Computed values

CaMnS3Sr [Pnma] by HSE06 hybrid DFT => calculated Eg 3.08 eV